Ge2VN4 (P63/mmc), double counting: fixed, bands: pbesol, kelvin: 600 / PBEsol+DMFT at 600 K with a fixed double counting, paramagnetic / paramagnet's gap by DMFT: 0.0 eV / mass enhancement by DMFT: 2.04 / electronic heat capacity coefficient γ by DMFT, per formula unit: 25.3 mJ/(mol K²) / paramagnet's largest lasting local moment along one axis by DMFT: 0.62 μB / largest instantaneous local moment along one axis by DMFT: 1.72 μB
iron cobalt germanide (FeCo3Ge) (Cmcm, #63) / r²SCAN+DMFT at 600 K with a fixed double counting, paramagnetic / paramagnet's gap by DMFT: 0.0 eV / largest instantaneous local moment along one axis by DMFT: 2.73 μB / paramagnet's largest lasting local moment along one axis by DMFT: 2.50 μB
gadolinium platinum germanide (Gd2PtGe2) (C2/m, #12), u: 4.0, double counting: fixed, bands: pbesol, kelvin: 600 / PBEsol+DMFT at 600 K with U = 4 eV and a fixed double counting, paramagnetic / paramagnet's gap by DMFT: 0.0 eV / mass enhancement by DMFT: 1.00 / electronic heat capacity coefficient γ by DMFT, per formula unit: 10.7 mJ/(mol K²) / paramagnet's largest lasting local moment along one axis by DMFT: 0.01 μB / largest instantaneous local moment along one axis by DMFT: 0.942 μB
Ti4Ni2La3Ca5N12 (Amm2, #38), double counting: fixed, bands: pbesol, kelvin: 600 / PBEsol+DMFT at 600 K with a fixed double counting, paramagnetic / paramagnet's gap by DMFT: 0.0 eV / mass enhancement by DMFT: 2.06 / electronic heat capacity coefficient γ by DMFT, per formula unit: 63.7 mJ/(mol K²) / paramagnet's largest lasting local moment along one axis by DMFT: 0.49 μB / largest instantaneous local moment along one axis by DMFT: 1.10 μB